- InRh5Y4 [P4/mmm]: DFT (r2SCAN) unscreened plasma energy of the conduction electrons 3.53 eV, lowest plasmon energy 11.53 eV, plasmonic figure of merit −ε′/ε″ at 633 nm 0.29, solar absorptance αs (opaque) 42 %, daylight transmittance of a 10 nm film 41 %, spectral width of the hyperbolic regime 0.00 eV
- Rh8MgCa3 [R3m]: DFT (r2SCAN) unscreened plasma energy of the conduction electrons 4.46 eV, minimum Drude plasma frequency over polarization directions 4.28 eV, lowest plasmon energy 9.83 eV, plasmonic figure of merit −ε′/ε″ at 633 nm 1.0, solar absorptance αs (opaque) 29 %, daylight transmittance of a 10 nm film 24 %
- CuPt4Y2Si3 [P-4m2]: DFT (r2SCAN) unscreened plasma energy of the conduction electrons 4.38 eV, minimum Drude plasma frequency over polarization directions 2.96 eV, lowest plasmon energy 17.83 eV, plasmonic figure of merit −ε′/ε″ at 633 nm 0.08, solar absorptance αs (opaque) 43 %, daylight transmittance of a 10 nm film 33 %
- La2Rh6Sb [C2/m]: DFT (r2SCAN) unscreened plasma energy of the conduction electrons 3.23 eV, minimum Drude plasma frequency over polarization directions 2.02 eV, lowest plasmon energy 11.85 eV, plasmonic figure of merit −ε′/ε″ at 633 nm 0.35, solar absorptance αs (opaque) 38 %, daylight transmittance of a 10 nm film 26 %
- In2Sc [I41/amd]: DFT (r2SCAN) unscreened plasma energy of the conduction electrons 3.43 eV, minimum Drude plasma frequency over polarization directions 2.41 eV, lowest plasmon energy 12.43 eV, plasmonic figure of merit −ε′/ε″ at 633 nm 0.27, solar absorptance αs (opaque) 37 %, daylight transmittance of a 10 nm film 19 %
- C40 TaGe2: DFT (r2SCAN) unscreened plasma energy of the conduction electrons 3.83 eV, lowest plasmon energy 19.87 eV, solar absorptance αs (opaque) 45 %, daylight transmittance of a 10 nm film 12 %, spectral width of the hyperbolic regime 0.00 eV, mean interband ε″ (800–2500 nm) 28
- SrZn2Ge2 [I4/mmm]: DFT (r2SCAN) unscreened plasma energy of the conduction electrons 6.95 eV, minimum Drude plasma frequency over polarization directions 4.40 eV, lowest plasmon energy 13.26 eV, plasmonic figure of merit −ε′/ε″ at 633 nm 0.71, solar absorptance αs (opaque) 33 %
- HfZrIr [Pnma]: DFT (r2SCAN) unscreened plasma energy of the conduction electrons 3.12 eV, minimum Drude plasma frequency over polarization directions 2.82 eV, lowest plasmon energy 15.32 eV, solar absorptance αs (opaque) 49 %, daylight transmittance of a 10 nm film 25 %, spectral width of the hyperbolic regime 0.00 eV
- Ru: DFT (r2SCAN) unscreened plasma energy of the conduction electrons 8.99 eV, minimum Drude plasma frequency over polarization directions 8.63 eV, lowest plasmon energy 10.46 eV, solar absorptance αs (opaque) 28 %, daylight transmittance of a 10 nm film 5 %, spectral width of the hyperbolic regime 0.00 eV
- Zn4CuPd15 [P4/mmm]: DFT (r2SCAN) unscreened plasma energy of the conduction electrons 5.56 eV, minimum Drude plasma frequency over polarization directions 5.43 eV, plasmonic figure of merit −ε′/ε″ at 633 nm 0.54, solar absorptance αs (opaque) 29 %, daylight transmittance of a 10 nm film 25 %, spectral width of the hyperbolic regime 0.00 eV
- SnGaHf [Cmcm]: DFT (r2SCAN) unscreened plasma energy of the conduction electrons 4.96 eV, minimum Drude plasma frequency over polarization directions 4.27 eV, lowest plasmon energy 14.70 eV, solar absorptance αs (opaque) 43 %, daylight transmittance of a 10 nm film 16 %, spectral width of the hyperbolic regime 0.00 eV
- Ag8Y [I4/mmm]: DFT (r2SCAN) unscreened plasma energy of the conduction electrons 5.13 eV, minimum Drude plasma frequency over polarization directions 4.82 eV, lowest plasmon energy 8.81 eV, plasmonic figure of merit −ε′/ε″ at 633 nm 1.8, solar absorptance αs (opaque) 24 %, daylight transmittance of a 10 nm film 45 %